First-principles data

[HSE06+SOC] BaMg2Ge2 (I4/mmm): S_undoped(300 K) with DOS scattering = 10 μV K⁻¹, S_undoped(600 K) with DOS scattering = 15 μV K⁻¹, S_undoped(900 K) with DOS scattering = 18 μV K⁻¹
[r2SCAN meta-GGA] fluorite-type NiSi2, neutral vacant Si site (Va_Si), 24-atom cell: average nearest-neighbor outward relaxation at the defect site = 0.050 Å, maximum host-atom displacement Δr_max = 0.058 Å